Crystal  Symmetry  Method  Unscreened Drude ħω_p [eV]  Minimum Drude plasma frequency over polarization directions [eV]  Energy of the lowest-lying plasmon [eV]  Solar absorptance of an opaque sample [%]  Visible light transmittance of a 10 nm film [%]  Spectral width of the indefinite-permittivity range [eV]
Hf3TcRu2  P4/mmm  r²SCAN  5.30  4.96  12.93  47  21  0.00
ordered Pa3PTe1.5S0.5  C2/m  r2SCAN+rVV10  2.78  2.16  17.17  52  47  0.00